Calculated properties

We ran DFT (PBEsol) on Fr2Se (space group Fm-3m) and found that its cell volume is 599.3 Å³ and its number of atoms in the cell is 12. We ran r2SCAN meta-GGA on Sc2Te3 (space group C2/c) and found that its cell volume V is 607.9 Å³ and its number of formula units Z is 4. When Na5LiTePo2 (space group Imm2) is calculated with DFT (PBEsol), the cell volume (Z = 2) is 572.3 Å³. When Cu9Al27BiAs17Se18 (space group Pmm2) is calculated with r2SCANh, the unit cell volume is 1611 Å³ and the number of formula units Z is 1. When TiNbO4 (space group Cmmm) is calculated with r2SCAN meta-GGA, the unit cell volume (12 atoms) is 133.8 Å³. When PtNi3Ge4 (space group Pm) is calculated with BLYP, the cell volume (8 atoms) is 126.0 Å³. We ran r2SCAN meta-GGA on Mg4ZnCdS6 (space group C2/m) and found that its cell volume V (24 atoms) is 429.0 Å³ and its volume per atom is 17.87 Å³. When BaAc2SbTe2 (space group P-3m1) is calculated with r2SCAN+rVV10, the volume of the conventional unit cell is 236.7 Å³ and the number of atoms in the cell is 6. When C5H4O2 (space group Pna21) is calculated with r2SCAN+rVV10, the unit cell volume is 417.6 Å³ and the number of atoms in the cell is 44. We ran DFT-LDA on CeRu2As2 (space group I4/mmm) and found that its unit cell volume is 172.1 Å³ and its number of formula units Z is 2. We ran r2SCAN meta-GGA on WIr2Co (space group Ama2) (remark: doubtful) and found that its unit-cell volume (16 atoms) is 218.9 Å³. We ran DFT-LDA on WMoAl2 (space group Cmmm) and found that its volume of the conventional unit cell is 118.4 Å³, its number of atoms in the cell is 8 and its volume per atom is 14.80 Å³.